Formula, Symmetry, measured, Method, Softest optical mode frequency at q = 0 (negative if unstable) [cm^-1], Mean linear thermal expansivity at 300 K [ppm/°C], Heat-capacity-weighted average of the mode Grüneisen parameters at 300 K, C_p at 300 K [J/(mol K)], Third-law entropy at 298.15 K [J/(mol K)]
Al3As2Ga3P4, "P3m1, No. 156", -, PET-OMAD-S (machine-learned potential), 43.19, 2.803, 0.371, 262.1, 335.5
BaSeO3 (barium selenite), "P2_1/m, No. 11", "standard entropy = 145.6 J/(mol K) (single crystal, 298 K, derived from solubility and formation enthalpy)", PBEsol, 67.88, 22.33, 1.614, 104.35, 138.95